Pd2InF8 (C2/m); HISS; cell volume (Z = 2): 307.8 Å³